Within r2SCAN, Pr3WO6Cl3 (P63/m) is found to have an elastic constant (C11) of 180 GPa, an elastic constant (C12) of 71.3 GPa, an elastic constant (C13) of 56.8 GPa, an elastic constant (C33) of 223 GPa and an elastic constant (C44) of 51.5 GPa.

Within r2SCAN, PdAs$_2$ (C2/c, no. 15) is found to have an elastic constant (C44) of 79.9 GPa, an elastic constant (C55) of 69.5 GPa, an elastic constant (C66) of 29.5 GPa, an elastic constant (C15) of -31.0 GPa, an elastic constant (C25) of -11.3 GPa and an elastic constant (C35) of -58.3 GPa.

Within r2SCAN, CaCu5-type SrCu$_5$ is found to have an elastic constant (C11) of 122 GPa, an elastic constant (C12) of 67.1 GPa, an elastic constant (C13) of 74.1 GPa, an elastic constant (C33) of 167 GPa and an elastic constant (C44) of 40.0 GPa.

La3Rh2Si4 (C2/m) was studied in r2SCAN, where its elastic constant (C46) equals 2.2 GPa.